Calculated properties

WRh2Pt2 (C2/m) was studied in r²SCAN, where its field gradient Vzz (W) equals 1.59 ×10²¹ V/m², its field gradient Vzz (Rh) equals -3.46 ×10²¹ V/m² and its field gradient's asymmetry (Rh) equals 0.41. BiIn2CrS6 (P21/m) was studied in r2SCAN+rVV10, where its field gradient Vzz (Bi) equals -22.4 ×10²¹ V/m², its field gradient's asymmetry (Bi) equals 0.76, its quadrupole coupling size (Bi) equals 229 MHz, its highest NQR line (Bi) equals 36.3 MHz, its field gradient Vzz (Cr) equals 4.93 ×10²¹ V/m² and its field gradient's asymmetry (Cr) equals 0.12. Zr3Cu2In3 (P-62m) was studied in r²SCAN, where its field gradient Vzz (Zr) equals 6.76 ×10²¹ V/m², its field gradient's asymmetry (Zr) equals 0.33, its quadrupole coupling size (Zr) equals 28.8 MHz, its highest NQR line (Zr) equals 8.46 MHz, its field gradient Vzz (Cu) equals -2.62 ×10²¹ V/m² and its field gradient's asymmetry (Cu) equals 0.00. Within r²SCAN, Ta2Fe3Ge (P63/mmc) is found to have a field gradient Vzz (Ge) of -4.01 ×10²¹ V/m², a field gradient's asymmetry (Ge) of 0.00, a quadrupole coupling size (Ge) of 19.0 MHz and a highest NQR line (Ge) of 3.16 MHz. CsPbBiTe3 (P21/m) was studied in r2SCAN+rVV10, where its field gradient Vzz (Cs) equals -4.62 ×10²¹ V/m², its field gradient's asymmetry (Cs) equals 0.23, its quadrupole coupling size (Cs) equals 0.383 MHz, its highest NQR line (Cs) equals 0.082 MHz, its field gradient Vzz (Pb) equals -10.8 ×10²¹ V/m² and its field gradient's asymmetry (Pb) equals 0.60. Sc3WB7 (Cmcm) was studied in r²SCAN, where its field gradient Vzz (W) equals 25.2 ×10²¹ V/m² and its field gradient's asymmetry (W) equals 0.38. Within r²SCAN, Sc2ZrRu (Immm) is found to have a field gradient Vzz (Sc) of 4.42 ×10²¹ V/m², a field gradient's asymmetry (Sc) of 0.38, a quadrupole coupling size (Sc) of 23.5 MHz, a highest NQR line (Sc) of 4.96 MHz, a field gradient Vzz (Zr) of 5.54 ×10²¹ V/m² and a field gradient's asymmetry (Zr) of 0.76. Within r²SCAN, KMoO2(AsO4) (Pnma) is found to have a field gradient Vzz (K) of 2.83 ×10²¹ V/m², a field gradient's asymmetry (K) of 0.38, a quadrupole coupling size (K) of 4.13 MHz, a highest NQR line (K) of 2.11 MHz, a field gradient Vzz (Mo) of -8.20 ×10²¹ V/m² and a field gradient's asymmetry (Mo) of 0.70. Within r²SCAN, ordered Mg0.5Zn0.5Zr2 (P4/mmm) is found to have a field gradient Vzz (Mg) of -0.94 ×10²¹ V/m², a field gradient's asymmetry (Mg) of 0.00, a quadrupole coupling size (Mg) of 4.52 MHz, a highest NQR line (Mg) of 1.36 MHz, a field gradient Vzz (Zn) of -0.99 ×10²¹ V/m² and a field gradient's asymmetry (Zn) of 0.00. Ba3MgGe2O8 (P-3m1) was studied in r²SCAN, where its field gradient Vzz (Mg) equals -0.35 ×10²¹ V/m², its field gradient's asymmetry (Mg) equals 0.00, its quadrupole coupling size (Mg) equals 1.67 MHz, its highest NQR line (Mg) equals 0.501 MHz, its field gradient Vzz (Ge) equals -6.71 ×10²¹ V/m² and its field gradient's asymmetry (Ge) equals 0.00. BaSn5Te7 (Cmcm) was studied in r2SCAN+rVV10, where its field gradient Vzz (Ba) equals 6.61 ×10²¹ V/m², its field gradient's asymmetry (Ba) equals 0.22, its quadrupole coupling size (Ba) equals 37.7 MHz and its highest NQR line (Ba) equals 19.0 MHz. ScAgIn (P63/mmc) was studied in r²SCAN, where its field gradient Vzz (Sc) equals -2.58 ×10²¹ V/m², its field gradient's asymmetry (Sc) equals 0.00, its quadrupole coupling size (Sc) equals 13.7 MHz, its highest NQR line (Sc) equals 2.95 MHz, its field gradient Vzz (Ag) equals 8.26 ×10²¹ V/m² and its field gradient's asymmetry (Ag) equals 0.00. Within r²SCAN, Sr2CaGeO (P4/mmm) is found to have a field gradient Vzz (Sr) of -6.97 ×10²¹ V/m², a field gradient's asymmetry (Sr) of 0.02, a quadrupole coupling size (Sr) of 51.4 MHz, a highest NQR line (Sr) of 8.57 MHz, a field gradient Vzz (Ca) of -4.80 ×10²¹ V/m² and a field gradient's asymmetry (Ca) of 0.00. Within r2SCAN+rVV10, Rb2PdVS4 (Fddd) is found to have a field gradient Vzz (Rb) of 3.74 ×10²¹ V/m², a field gradient's asymmetry (Rb) of 0.77, a quadrupole coupling size (Rb) of 12.1 MHz, a highest NQR line (Rb) of 6.60 MHz, a field gradient Vzz (V) of 2.26 ×10²¹ V/m² and a field gradient's asymmetry (V) of 0.77. LaY2Ni2 (C2/c) was studied in r²SCAN, where its field gradient Vzz (Ni) equals -8.07 ×10²¹ V/m², its field gradient's asymmetry (Ni) equals 0.56, its quadrupole coupling size (Ni) equals 31.6 MHz and its highest NQR line (Ni) equals 16.6 MHz. Within r2SCAN+rVV10, C14H11GdN2O11 (P-1) is found to have a field gradient Vzz (Gd) of 6.60 ×10²¹ V/m², a field gradient's asymmetry (Gd) of 0.40, a quadrupole coupling size (Gd) of 203 MHz and a highest NQR line (Gd) of 104 MHz. Rb3Ac3HfO8 (R-3m) was studied in r²SCAN, where its field gradient Vzz (Rb) equals -9.20 ×10²¹ V/m², its field gradient's asymmetry (Rb) equals 0.22, its quadrupole coupling size (Rb) equals 29.7 MHz, its highest NQR line (Rb) equals 15.0 MHz, its field gradient Vzz (Ac) equals 61.7 ×10²¹ V/m² and its field gradient's asymmetry (Ac) equals 0.42. Within r²SCAN, Mg4PdIn (I4/mcm) is found to have a field gradient Vzz (Mg) of 1.71 ×10²¹ V/m², a field gradient's asymmetry (Mg) of 0.57, a quadrupole coupling size (Mg) of 8.22 MHz, a highest NQR line (Mg) of 2.34 MHz, a field gradient Vzz (In) of -5.54 ×10²¹ V/m² and a field gradient's asymmetry (In) of 0.00. BaPbSnCl6 (P42nm) was studied in r2SCAN+rVV10, where its field gradient Vzz (Sn) equals -2.10 ×10²¹ V/m² and its field gradient's asymmetry (Sn) equals 0.94. ThNCl (P4/nmm) was studied in r²SCAN, where its field gradient Vzz (Th) equals 22.3 ×10²¹ V/m², its field gradient's asymmetry (Th) equals 0.00, its quadrupole coupling size (Th) equals 1674 MHz, its highest NQR line (Th) equals 502 MHz, its field gradient Vzz (N) equals 0.51 ×10²¹ V/m² and its field gradient's asymmetry (N) equals 0.00. Within r²SCAN, Na2PaMoO6 (C2/m) is found to have a field gradient Vzz (Na) of -0.48 ×10²¹ V/m², a field gradient's asymmetry (Na) of 0.02, a quadrupole coupling size (Na) of 1.20 MHz, a highest NQR line (Na) of 0.602 MHz, a field gradient Vzz (Mo) of 2.39 ×10²¹ V/m² and a field gradient's asymmetry (Mo) of 0.60. Ba6Pd2S (P21/c) was studied in r²SCAN, where its field gradient Vzz (S) equals 1.59 ×10²¹ V/m², its field gradient's asymmetry (S) equals 0.12, its quadrupole coupling size (S) equals 2.66 MHz and its highest NQR line (S) equals 1.33 MHz. Within r²SCAN, Ca2CoIrN2 (Pmmm) is found to have a field gradient Vzz (Ca) of 2.24 ×10²¹ V/m², a field gradient's asymmetry (Ca) of 0.24, a quadrupole coupling size (Ca) of 2.21 MHz and a highest NQR line (Ca) of 0.470 MHz. Ni7GaB2 (I4/mmm) was studied in r²SCAN, where its field gradient Vzz (Ga) equals -0.37 ×10²¹ V/m², its field gradient's asymmetry (Ga) equals 0.00, its quadrupole coupling size (Ga) equals 1.52 MHz, its highest NQR line (Ga) equals 0.761 MHz, its field gradient Vzz (B) equals 0.17 ×10²¹ V/m² and its field gradient's asymmetry (B) equals 0.00. Within r²SCAN, CoSi4 (I4/mmm) is found to have a field gradient Vzz (Co) of 2.46 ×10²¹ V/m², a field gradient's asymmetry (Co) of 0.00, a quadrupole coupling size (Co) of 25.0 MHz, a highest NQR line (Co) of 5.35 MHz, a field gradient Vzz (Si) of 3.59 ×10²¹ V/m² and a field gradient's asymmetry (Si) of 0.06. Ge2IrTe2Se2 (C2/m) was studied in r2SCAN+rVV10, where its field gradient Vzz (Ge) equals -12.4 ×10²¹ V/m², its field gradient's asymmetry (Ge) equals 0.09, its quadrupole coupling size (Ge) equals 58.7 MHz, its highest NQR line (Ge) equals 9.78 MHz, its field gradient Vzz (Te) equals 25.3 ×10²¹ V/m² and its field gradient's asymmetry (Te) equals 0.72. CaRuPtGe2 (I-4m2) was studied in r²SCAN, where its field gradient Vzz (Ge) equals -5.86 ×10²¹ V/m², its field gradient's asymmetry (Ge) equals 0.42, its quadrupole coupling size (Ge) equals 27.8 MHz and its highest NQR line (Ge) equals 4.56 MHz. Within r²SCAN, TiPt3Zn2 (P-3m1) is found to have a field gradient Vzz (Ti) of 0.33 ×10²¹ V/m², a field gradient's asymmetry (Ti) of 0.00, a quadrupole coupling size (Ti) of 1.97 MHz and a highest NQR line (Ti) of 0.423 MHz. Within r²SCAN, Sr2CaF7 (C2/m) is found to have a field gradient Vzz (Sr) of 1.50 ×10²¹ V/m², a field gradient's asymmetry (Sr) of 0.63, a quadrupole coupling size (Sr) of 11.0 MHz, a highest NQR line (Sr) of 1.78 MHz, a field gradient Vzz (Ca) of -1.67 ×10²¹ V/m² and a field gradient's asymmetry (Ca) of 0.13. Within r²SCAN, FeNiGe (P21/m) is found to have a field gradient Vzz (Fe) of 3.99 ×10²¹ V/m², a field gradient's asymmetry (Fe) of 0.47, a field gradient Vzz (Ni) of -3.47 ×10²¹ V/m², a field gradient's asymmetry (Ni) of 0.23, a quadrupole coupling size (Ni) of 13.6 MHz and a highest NQR line (Ni) of 6.86 MHz. Rh5Zn6Ga (Immm) was studied in r²SCAN, where its field gradient Vzz (Ga) equals 7.85 ×10²¹ V/m², its field gradient's asymmetry (Ga) equals 0.44, its quadrupole coupling size (Ga) equals 32.5 MHz and its highest NQR line (Ga) equals 16.7 MHz. Within r²SCAN, Rh4GeAs3 (Pm) is found to have a field gradient Vzz (Ge) of 9.10 ×10²¹ V/m², a field gradient's asymmetry (Ge) of 0.80, a quadrupole coupling size (Ge) of 43.1 MHz and a highest NQR line (Ge) of 6.80 MHz.